Computed values

| crystal | space group | method | result |
|---|---|---|---|
| TiCr₂BiO₈ | #65 | r2SCAN+U | magnetisation 0.45 T; spin polarisation at Fermi level 100 % |
| VCr₂MnTe₆ | #146 | r2SCAN+rVV10 | magnetisation 0.55 T; spin polarisation at Fermi level 95 % |
| BiCrBO5 | C2/c | r2SCAN+U | magnetisation 0.28 T; spin polarisation at Fermi level 100 % |
| LaCeMn2Sb2O2 | P4mm | r2SCAN meta-GGA | magnetisation 0.068 T |
| Cu₄Ni₇Co | #164 | r2SCAN meta-GGA | magnetisation 0.55 T; spin polarisation at Fermi level -68 % |
| CeB₂O₄Cl | #2 | r2SCAN+U | magnetisation 0.11 T |
| GdCoTeO6 | P-31c | r2SCAN+U | magnetisation 0.75 T |
| PtNi₂ | #1 | r2SCAN meta-GGA | magnetisation 0.61 T; spin polarisation at Fermi level -66 % |
| NiCrTa | #38 | r2SCAN meta-GGA | magnetisation 0.17 T; spin polarisation at Fermi level 10 % |
| PdCoTi₄ | #123 | r2SCAN meta-GGA | magnetisation 0.073 T; spin polarisation at Fermi level 5 % |
| Fe₆OF₁₁ | #8 | r2SCAN+U | magnetisation 0.054 T |
| PtCo₅La₁₂ | #12 | r2SCAN+rVV10 | magnetisation 0.025 T; spin polarisation at Fermi level 12 % |
| RhCo | #51 | r2SCAN meta-GGA | magnetisation 1.36 T; spin polarisation at Fermi level -47 % |
| ZnNi₃Ta₂ | #194 | r2SCAN meta-GGA | magnetisation 0.26 T; spin polarisation at Fermi level 18 % |
| CuNi₆Sc₁₂ | #204 | r2SCAN meta-GGA | magnetisation 0.11 T; spin polarisation at Fermi level -35 % |
| PuKCsCl₆ | #163 | r2SCAN+rVV10 | magnetisation 0.14 T |
| Ni₂Co | #12 | r2SCAN meta-GGA | magnetisation 1.20 T; spin polarisation at Fermi level -67 % |
| Ce₂Na₂Br₇ | #44 | r2SCAN+U | magnetisation 0.11 T |
| ZnNi₉Ti₂ | #123 | r2SCAN meta-GGA | magnetisation 0.12 T; spin polarisation at Fermi level -73 % |
| UGaInBr₆ | #163 | r2SCAN+U | magnetisation 0.068 T |
| CuCo2FeCr8S16 | R3m | r2SCAN meta-GGA | magnetisation 0.31 T |
| Co₄LaCaP₄ | #123 | r2SCAN meta-GGA | magnetisation 0.23 T; spin polarisation at Fermi level 13 % |
| Rh₃FeLi₂O₈ | #166 | r2SCAN+U | magnetisation 0.54 T; spin polarisation at Fermi level -96 % |
| Ni₉Sc₂Ca | #166 | r2SCAN meta-GGA | magnetisation 0.18 T; spin polarisation at Fermi level -40 % |
| Rb2RhBr2Cl4 | I4/mmm | r2SCAN+rVV10 | magnetisation 0.048 T; spin polarisation at Fermi level -100 % |
| Cr₃Ca₅O₁₃ | #1 | r2SCAN+U | magnetisation 0.082 T |
| C10H16Cl4CuN2 | P1 | r2SCAN+rVV10 | magnetisation 0.033 T |
| InZnIrNi | #216 | r2SCAN meta-GGA | magnetisation 0.058 T; spin polarisation at Fermi level 0.0 % |
| Ni3RuPt12 | P4/mmm | r2SCAN meta-GGA | magnetisation 0.42 T; spin polarisation at Fermi level -32 % |
| PaCaLi₂F₈ | #82 | r2SCAN meta-GGA | magnetisation 0.077 T |
| PdLaBa₂O₆ | #225 | r2SCAN meta-GGA | magnetisation 0.074 T; spin polarisation at Fermi level -99 % |
| PuCrCdO₆ | #163 | r2SCAN+U | magnetisation 0.41 T |